| Crystal | Space group | Theory | Total magnetic moment per atom [Bohr magnetons per atom] |
|---|---|---|---|
| Ti3Se4 | #12 | r²SCAN | 0.00 |
| MgScN2 | #166 | r²SCAN | 0.18 |
| Ti5Al3Bi | #139 | r²SCAN | 0.00 |
| Sc2ZrAs | Cmcm | r²SCAN | 0.00 |